DFT results

1. GaB₂P₃O₁₂ (I4̄): r2SCAN volume of the unit cell 1251 Å³, number of formula units Z 6
2. Sn7Ge (P-43m): LDA volume of the unit cell 258.8 Å³, number of formula units Z 1, volume per atom 32.34 Å³
3. rock-salt LiH: WC volume of the unit cell 64.21 Å³, number of atoms in the cell 8
4. As₂SeTe₂ (C2/m): PET-OMAD-S+D3(BJ) (machine-learned potential) volume of the unit cell (20 atoms) 477.3 Å³
5. Ga₂Ag₂SSe₃ (C2): SevenNet-l3i5 (machine-learned potential) volume of the unit cell 397.9 Å³, number of formula units Z 2
6. LaTaN3 (P1): r2SCAN volume of the unit cell 136.1 Å³, number of atoms in the cell 10
7. ZnTa2O6 (Imm2): r2SCAN volume of the unit cell 216.9 Å³, number of formula units Z 2, volume per atom 12.05 Å³
8. GaScTe₃ (Cmc2₁): r2SCAN volume of the unit cell (20 atoms) 648.4 Å³
9. rock-salt RbBr (Fm3̄m): PBEsol volume of the unit cell 320.4 Å³, number of atoms in the cell 8
10. SnSrO₃ (R3̄): r2SCAN volume of the unit cell (hexagonal axes) 443.9 Å³, number of formula units Z 6
11. BaMnSb2 (I4/mmm): PET-OMat-S (machine-learned potential) volume of the unit cell 488.6 Å³, number of atoms in the cell 16
12. Ga₂Co (Cmcm): r2SCAN volume of the unit cell 484.0 Å³, number of formula units Z 12
13. NbZr (Pmm2): r2SCAN volume of the unit cell (8 atoms) 162.9 Å³, volume per atom 20.36 Å³
14. Ti₇Zn₈PrF₄₈ (R3̄): r2SCAN volume of the unit cell (hexagonal axes, Z = 3) 2548 Å³
15. 2H-WS₂: rev-vdW-DF2 volume of the unit cell (6 atoms) 107.9 Å³
16. Cd₄SSe₃ (Pmm2): BLYP+D3(BJ) volume of the unit cell 219.1 Å³, number of formula units Z 1
17. Ni₇Y₃B₂ (P6₃/mmc): r2SCAN volume of the unit cell (Z = 2) 314.6 Å³, volume per atom 13.11 Å³
18. SnScTe₃ (P3̄1m): rev-vdW-DF2 volume of the unit cell 331.6 Å³, number of formula units Z 2, volume per atom 33.16 Å³
19. TiSnS4 (P2/m): r²SCAN+rVV10 volume of the unit cell (Z = 1) 128.6 Å³
20. PtHfSr (P4/nmm): PBEsol volume of the unit cell (Z = 2) 158.4 Å³, volume per atom 26.39 Å³
21. Al2Se2S3 (C2/m): HSE06+D3(BJ) volume of the unit cell 297.0 Å³, number of formula units Z 2
22. CuGeO3 (P21/c): r²SCAN+U volume of the unit cell 204.6 Å³, number of formula units Z 4
23. NaBi (P4/mmm): r²SCAN+rVV10 volume of the unit cell (Z = 1) 55.28 Å³
24. rock-salt LiBr: optB88-vdW volume of the unit cell 164.9 Å³, number of formula units Z 4, volume per atom 20.62 Å³